Cl5Cs2MgTl (Immm, #71) by r2SCAN+rVV10 → main component Vzz of the EFG tensor at Cs -8.79 ×10²¹ V/m², Cs quadrupolar asymmetry parameter ηQ 0.10, Cs quadrupolar coupling constant CQ (absolute value) 0.729 MHz, position of the highest-frequency peak in the cesium NQR spectrum 0.156 MHz, main component Vzz of the EFG tensor at Tl 4.64 ×10²¹ V/m², Tl quadrupolar asymmetry parameter ηQ 0.60
As4La2Sn (P-4m2, #115) by r2SCAN+rVV10 → density of states at the Fermi energy including spin-orbit interaction 0.25 per eV per atom